Formula; Space group; System; Functional; Remark; Formation energy with Fermi level in mid gap [eV]
MgZn7Se8; F-43m; Hf on Mg's site, in the growth that favours it most; r2SCAN with HSE06 band edges; further charges may be stable; 1.05
Wadsley–Roth Nb9O21(PO4); I-4; O vacancy (V(O)), 8g site at (0.18, 0.78, 0.02), under growth conditions most favorable to the defect; r2SCAN with HSE06 band edges; "further charges may be stable; By its imaginary polar vibration the perfect crystal would distort at 0 K, and these numbers are for the undistorted form"; -1.87
Cs3LiTi7O16; P1; substitutional F on the O site (F(O)), Wyckoff site 1a, (x, y, z) = (0.15, 0.44, 0.23), atomic chemical potentials minimizing the defect formation energy; r2SCAN with HSE06 band edges; "further charges may be stable; Its formation energy is below zero at every Fermi level, so either the crystal takes up this defect in bulk, or a competing phase that would limit it isn't listed"; -1.57
Ag2Cd3P10; R3m; substitutional Ge on the P site (Ge(P)), Wyckoff site 3a, (x, y, z) = (0, 0, 0.53), atomic chemical potentials minimizing the defect formation energy; r2SCAN with HSE06 band edges; -; 0.76
Mg2Cd2Te3Se; C2; Te vacancy, site 2a at 0 0.26 0, in the growth that favours it most; r2SCAN+rVV10 with HSE06 band edges; further charges may be stable; 1.96
CuMg2InS4; I-42m; N on S's site, in the growth that favours it most; r2SCAN with HSE06 band edges; further charges may be stable; 2.54
YSbSe3; P2_1/m; substitutional Dy on the Y site (Dy(Y)), at the defect's most favorable μ limit; r2SCAN+rVV10 with HSE06 band edges; -; 0.07
GeSb4S7; P21/m; Ge vacancy, in the growth that favours it most; r2SCAN+rVV10 with HSE06 band edges; -; 0.56
CaSi(BO3)2; R-3; Si on B's site, in the growth that favours it most; r2SCAN with HSE06 band edges; -; 1.06
Cs4Mg3H10; Cmce; Cs self-interstitial (Cs(i)), at the chemical potentials of the host's decomposition phases; r2SCAN with HSE06 band edges; further charges may be stable; 1.15
Ba2MgAs2; Cmc2_1; Ba-on-Mg antisite defect (Ba(Mg)), at the defect's most favorable μ limit; r2SCAN+rVV10 with HSE06 band edges; -; 1.13
Sr4Bi2O9; P2_1/c; substitutional La on the Sr site (La(Sr)), 4e (0.16, 0.0, 0.67), μi from equilibrium with the host's decomposition phases; r2SCAN with HSE06 band edges; further charges may be stable; -0.81